Calculated properties

## Co2NiPt in I-4m2
DFT (r2SCAN) results
E_form: -0.09 eV atom⁻¹